Simulation summary

Calculations on Ti2Ir (#139) with BEEF-vdW yield a cell volume of 92.76 Å³, a number of atoms in the cell of 6 and a volume per atom of 15.46 Å³. Calculations on Zn5S4Te (#82) with Stillinger-Weber (force field) yield a unit cell volume of 432.3 Å³, a number of formula units Z of 2 and a volume per atom of 21.62 Å³. Calculations on HfTiVN3 (P3m1) with PET-MAD-S 1.6 (machine-learned potential) yield a unit cell volume of 59.97 Å³ and a number of formula units Z of 1. With HSE06, we obtain for Sr2CuO2Br (R-3m) a unit-cell volume (hexagonal axes) of 402.9 Å³ and a number of atoms in the cell of 18. Calculations on Bi2Nb8O7 (#139) with r²SCAN yield a unit-cell volume of 552.2 Å³ and a number of formula units Z of 2. Calculations on SrCuCo2F8 (Cmmm) with r²SCAN yield a unit-cell volume of 321.0 Å³, a number of formula units Z of 2 and a volume per atom of 13.37 Å³. Calculations on D03 Mg3Y with PBEsol yield a cell volume V of 381.8 Å³ and a number of atoms in the cell of 16. Calculations on TaNbP2 (#7) with MACE-MPA-0 (machine-learned potential) yield a cell volume of 124.0 Å³ and a number of formula units Z of 2. Calculations on RhTeCl (#12) with r2SCAN+D3(BJ) yield a unit-cell volume of 277.9 Å³ and a number of atoms in the cell of 12. With r²SCAN, we obtain for AcRhO3 (#62) a volume of the conventional unit cell (Z = 4) of 262.4 Å³. With r²SCAN, we obtain for LaPt3Al2 (#63) a unit-cell volume of 453.2 Å³, a number of formula units Z of 4 and a volume per atom of 18.88 Å³. Calculations on Sc3HfAl2C2 (#156) with r²SCAN yield a unit cell volume (Z = 1) of 138.5 Å³.